Calculated properties

* MgPt3(SO4)6 in R3: DFT (r2SCAN) cell volume (hexagonal axes, Z = 3) 1317 Å³
* O₁₃Sr₄V₆ in I-43m, cubic: PBE+U cell volume (Z = 2) 873.1 Å³, volume per atom 18.98 Å³
* As₄Er₂Mn₃ in P2₁/c, monoclinic: DFT (PBE) unit cell volume 323.1 Å³, number of atoms in the cell 18, volume per atom 17.95 Å³
* ClCs₂Cu₄F₁₁ in C2, monoclinic: hybrid DFT (HSE06) volume of the conventional unit cell (36 atoms) 582.5 Å³
* ScIr2Cd in Fm-3m: MS2 unit cell volume 259.7 Å³, number of formula units Z 4
* As₂Ga₃P in C2/m, monoclinic: r²SCAN+D3(BJ) volume of the unit cell (Z = 2) 214.3 Å³
* Ta3SeI4Br3 in P63mc: r²SCAN+rVV10 conventional cell volume 636.5 Å³, number of atoms in the cell 22
* In₂Nb₃Zn in P4/mmm, tetragonal: DFT (r2SCAN) conventional cell volume (6 atoms) 109.4 Å³
* InB2As3 in Fmm2: rev-vdW-DF2 unit cell volume (Z = 4) 508.9 Å³
* NbS2Cl2 in C2/m: r²SCAN+rVV10 conventional cell volume (Z = 4) 433.0 Å³, volume per atom 21.65 Å³
* HfLu₄O₄Se₄ in C2/m, monoclinic: DFT (PBEsol) unit cell volume 476.4 Å³, number of formula units Z 2
* Pd2Cd3 in P-3m1: DFT (PBEsol) volume of the conventional unit cell 95.70 Å³, number of atoms in the cell 5
* cubic perovskite AgF₃Zn: PET-MAD-S 1.6 (machine-learned potential) volume of the unit cell (Z = 1) 63.18 Å³
* AuBi₂F₁₂ in P-1, triclinic: rVV10 unit-cell volume (Z = 1) 217.5 Å³, volume per atom 14.50 Å³
* Cl₃K₂Na in I4/mmm, tetragonal: DFT (r2SCAN) volume of the conventional unit cell (12 atoms) 341.2 Å³
* AlLa₆Mg in P4/mmm, tetragonal: DFT (PBEsol) unit cell volume (Z = 1) 242.7 Å³